Within DFT (r2SCAN), Ca2ScRh4As3 (space group P-4m2, No. 115) is found to have an ε′(633 nm) of 4.2 and an imaginary dielectric function ε2(633 nm) of 17. Ca2Ni2Sn (space group C2/c) was studied in DFT (r2SCAN), where its ε′(633 nm) equals -3.7 and its imaginary dielectric function ε2(633 nm) equals 15. Within r2SCAN+rVV10 shifted to the HSE06 gap, Rb2TaCl4F2 (space group C2/m, No. 12) is found to have a calculated E_onset − Eg of 0.35 eV, a photon energy at which the direct absorption coefficient reaches 10 μm⁻¹ of 2.87 eV, an α_direct at λ = 589 nm of 0.00 per μm and an ideal solar conversion efficiency of a 0.5 micron thick PV cell without phonon-assisted absorption of 2.6 %. LaYMgAl (space group P4mm) was studied in AM05 (remark: doubtful: it includes the strain energy of another functional's geometry), where its enthalpy of formation equals -0.24 eV/atom. In(101) on corundum-structured Ga2O3(0001) was studied in r2SCAN+rVV10 (remark: this method failed a lab check: a work of adhesion's change between two substrates), where its reversible work per unit area to separate the interface into two free surfaces equals 0.940 J/m², its adhesion work (no more than twice the surface energy of the metal) equals 0.943 J/m² and its wetting angle θ equals 34.5 °. HgNiO2 (space group R-3m) was studied in r2SCAN+U shifted to the HSE06 gap, where its calculated E_onset − Eg equals 0.59 eV, its photon energy at which the direct absorption coefficient reaches 10 μm⁻¹ equals 3.25 eV, its α_direct at λ = 589 nm equals 0.00 per μm and its ideal solar conversion efficiency of a 0.5 micron thick PV cell without phonon-assisted absorption equals 6.8 %. Mg4Pt15Al (space group P4/mmm) was studied in DFT (r2SCAN), where its plasma frequency equals 5.32 eV, its root-mean-square Fermi velocity equals 4.28 ×10⁵ m/s, its ρλ equals 8.40 ×10⁻¹⁶ Ω m², its ωp,min equals 4.60 eV, its maximum plasma energy ħω_p equals 5.65 eV and its product of bulk resistivity and mean free path (ρ0λ) along the optimal axis equals 7.37 ×10⁻¹⁶ Ω m². Within DFT (r2SCAN), CaMg2AgAu4 (space group R-3m, No. 166) is found to have a compression modulus of 56 GPa. Within r2SCAN with HSE06 band edges, the point defect Pr_Bi in BaBi2B4O10 (space group P21/c, No. 14) (4e site at (0.48, 0.18, 0.62), most favorable growth conditions for the defect) (remark: further charges may be stable) is found to have a ΔEf(q = +2) with the Fermi energy at the VBM of 0.15 eV, a ΔEf(q = +1) with the Fermi energy at the VBM of -0.35 eV and a ΔEf(q = 0) with the Fermi energy at the VBM of 0.47 eV. NbAs (space group I41md) (at 300 K) was studied in DFT (r2SCAN) (remark: metallic, and in good metals electrons carry most of the heat; the lattice part leaves out scattering by electrons, so may be too high), where its phonon thermal conductivity along the a axis equals 59 W/m-K, its κL along b equals 59 W/m-K and its phonon thermal conductivity parallel to c equals 30 W/m-K. La2IrGa2 (space group C2/m, No. 12) was studied in DFT (r2SCAN), where its average interband ε₂ between 800 and 2500 nm equals 37. Within DFT (r2SCAN), Li3CrO4Cl (space group P4/nmm, No. 129) is found to have an E_hull of 15 meV atom⁻¹, a cohesive energy per atom of 4.43 eV/atom and a ρ of 2.66 g/cm3.